DFT results

CrGeTe3 (R-3); r²SCAN+rVV10; nearest-neighbour spacing d(Ge–Ge) 2.38 angstrom; nearest-neighbour Ge–Te distance 2.59 angstrom; nearest-neighbour Cr–Te distance 2.78 angstrom
SrAg2Sb2 (P4/nmm); r²SCAN+rVV10; nearest-neighbour Ag–Sb distance 2.67 angstrom; nearest-neighbour Sr–Sb distance 3.50 angstrom
LaIrGeN (P4/nmm); r2SCAN meta-GGA; nearest-neighbour Ge–N distance 1.88 angstrom; nearest-neighbour La–N distance 2.35 angstrom; nearest-neighbour Ir–Ge distance 2.42 angstrom
DyCo(CN)6·4H2O (Cmcm); r²SCAN+rVV10; nearest-neighbour O–H distance 0.97 angstrom; nearest-neighbour C–N distance 1.16 angstrom; nearest-neighbour Co–C distance 1.86 angstrom; nearest-neighbour Dy–O distance 2.31 angstrom
Sr2AlO3Cl (P4/nmm); r2SCAN meta-GGA; nearest-neighbour Al–O distance 1.80 angstrom; nearest-neighbour Sr–O distance 2.49 angstrom; nearest-neighbour Sr–Cl distance 2.95 angstrom
AmWO4 (C2/c); r²SCAN+U; nearest-neighbour W–O distance 1.86 angstrom; nearest-neighbour Am–O distance 2.38 angstrom
Ba2Pd4AgGe3 (P-4m2); r2SCAN meta-GGA; nearest-neighbour Pd–Ge distance 2.55 angstrom; nearest-neighbour Pd–Ag distance 2.70 angstrom; nearest-neighbour Ba–Pd distance 3.39 angstrom
LiPbPuCl6 (P-31c); r²SCAN+rVV10; nearest-neighbour Li–Cl distance 2.56 angstrom; nearest-neighbour Pu–Cl distance 2.72 angstrom; nearest-neighbour Pb–Cl distance 2.89 angstrom
SrHClF2 (P21/m); r2SCAN meta-GGA; nearest-neighbour H–F distance 1.02 angstrom; nearest-neighbour Sr–F distance 2.52 angstrom; nearest-neighbour Sr–Cl distance 2.92 angstrom
TaCoRuIn (F-43m); r2SCAN meta-GGA; nearest-neighbour Co–In distance 2.71 angstrom; nearest-neighbour Ta–Co distance 2.71 angstrom; nearest-neighbour Ta–Ru distance 2.71 angstrom
K2PbNi(NO2)6 (Fm-3); r²SCAN+U; nearest-neighbour N–O distance 1.24 angstrom; nearest-neighbour Ni–N distance 2.08 angstrom; nearest-neighbour Pb–O distance 2.77 angstrom; nearest-neighbour K–O distance 3.08 angstrom
Ba3Au4P2 (C2/m); r²SCAN+rVV10; nearest-neighbour Au–P distance 2.51 angstrom; nearest-neighbour Ba–Au distance 3.35 angstrom; nearest-neighbour Ba–P distance 3.36 angstrom